Simulation summary

Calculations on RbV4O8 in I4/m with r2SCAN yield a cell volume V (Z = 2) of 293.3 Å³.
Calculations on B20 CoSi with PBEsol yield a cell volume V (Z = 4) of 85.12 Å³.
With MACE-MPA-0 (machine-learned potential), we obtain for hafnium vanadium nitride (HfVN2) in #123 a cell volume V (Z = 1) of 41.93 Å³.
Calculations on Sc4Sb2PS in P4/mmm with r2SCAN+SOC yield a cell volume V (8 atoms) of 176.3 Å³.
With r2SCAN+D4, we obtain for Se in P3121 (remark: doubtful: it relaxed to a cell whose proportions differ from the given one's by over 8%) a cell volume V of 82.55 Å³ and a number of atoms in the cell of 3.
With PBEsol, we obtain for ordered Sn0.25Ge0.75O2 in #71 a cell volume V (24 atoms) of 243.2 Å³.
With r2SCANh, we obtain for MgAlON in I41md a cell volume V (16 atoms) of 141.3 Å³.
With r2SCAN, we obtain for nickel silicide (Ni3Si) in #225 a cell volume V of 167.7 Å³ and a number of atoms in the cell of 16.
With r2SCAN, we obtain for LuPd5Al2 in I4/mmm a cell volume V (16 atoms) of 247.1 Å³.
With rigid-ion Morse (force field), we obtain for strontium aluminum oxide (SrAl2O4) in #40 a cell volume V of 379.1 Å³ and a number of formula units Z of 4.
With r2SCAN, we obtain for potassium sodium mercury fluoride (K3NaHg2F9) in #164 a cell volume V (15 atoms) of 253.7 Å³.
With BLYP, we obtain for the Ti-Nb-Al compound TiNbAl2 in #123 a cell volume V of 68.55 Å³ and a number of formula units Z of 1.
With r2SCAN, we obtain for La2H4Po in #166 a cell volume V (hexagonal axes) of 362.7 Å³, a number of formula units Z of 3 and a volume per atom of 17.27 Å³.
Calculations on tungsten molybdenum selenide (W2MoSe6) in #187 with rev-vdW-DF2 yield a cell volume V (Z = 1) of 190.8 Å³.
Calculations on Co3FeNi2 in P3m1 with MACE-MPA-0 (machine-learned potential) yield a cell volume V of 66.94 Å³, a number of atoms in the cell of 6 and a volume per atom of 11.16 Å³.
Calculations on SnCl2F2 in #64 with rev-vdW-DF2 yield a cell volume V of 460.2 Å³ and a number of formula units Z of 4.
Calculations on Nb2N in P4/mmm with r2SCAN yield a cell volume V of 40.80 Å³ and a number of atoms in the cell of 3.
With MACE-MPA-0 (machine-learned potential), we obtain for scandium gold silicide (ScAuSi) in #216 a cell volume V (Z = 4) of 234.2 Å³.
Calculations on WPSe5 in C2/c with HSE06 yield a cell volume V of 703.8 Å³ and a number of atoms in the cell of 28.
With r2SCAN, we obtain for Sc5Ni4Si6 in Immm a cell volume V (Z = 2) of 456.6 Å³ and a volume per atom of 15.22 Å³.
Calculations on cerium iridium platinum boride (CeIrPtB) in #153 with PBE yield a cell volume V (12 atoms) of 201.4 Å³ and a volume per atom of 16.78 Å³.
Calculations on the Ti-Nb compound TiNb11 in #65 with HISS yield a cell volume V (24 atoms) of 428.1 Å³.
Calculations on niobium ruthenium aluminum carbide (Nb4RuAlC2) in #187 with PET-OMat-S (machine-learned potential) yield a cell volume V of 115.7 Å³ and a number of atoms in the cell of 8.
With r2SCAN, we obtain for iridium gold boride (Ir3Au2B2) in #115 a cell volume V of 92.12 Å³ and a number of atoms in the cell of 7.